DFT results

According to r²SCAN+rVV10 with HSE06 band edges, a Ta-on-Cu antisite in TaCu₂AgSe₄ in P4̄2m (at the allowed chemical potentials that minimize its formation energy) has an E_f(q = +1, E_F = E_VBM) of 2.39 eV, an E_f(q = 0, E_F = E_VBM) of 3.42 eV, an E_f(q = -1, E_F = E_VBM) of 5.49 eV and an E_f(q = -2, E_F = E_VBM) of 8.29 eV.
According to GAM, a (112̄0) slab of Rb₃HCl₂ (approximately 9 Å thick, {110} in cubic notation) has an E_vac − E_CBM of 1.08 eV.